First-principles data

| Crystal | Space group | System | Method | ΔM_tot [μ_B] |
|---|---|---|---|---|
| barium strontium bismuth oxide (Ba3SrBiO6) | R-3 | neutral Ba monovacancy, Ba-rich regime | r2SCAN | 0.0 |
| vanadium oxide (VO2) | Pmma | neutral O monovacancy, Wyckoff position 2e at (0.25, 0, 0.95), O-rich limit | r2SCAN+U | 2 |
| VP2O7 | P21 | neutral vanadium monovacancy, V-rich regime | r2SCAN+U | -5 |
| barium nickel oxide (Ba3NiO4) | R-3 | neutral O monovacancy, 18f site at (0.0, 0.77, 0.25), O-rich conditions | r2SCAN+U | 2 |
| tantalum molybdenum oxide (Ta12MoO33) | C2 | neutral Mo monovacancy, Mo-rich regime | r2SCAN | 0.0 |
| zinc molybdenum oxide (ZnMo2O4) | Fd-3m | neutral Zn monovacancy, Zn-rich regime | r2SCAN+U | 2 |
| cubic perovskite SnBaO3 | - | neutral Sn monovacancy, Sn-rich regime | r2SCAN | 0.0 |
| wolframite-type MnMoO4 | P2/c | neutral O vacancy, site 4g at 0.29 0.4 0.05, O-rich | r2SCAN+U | 0.0 |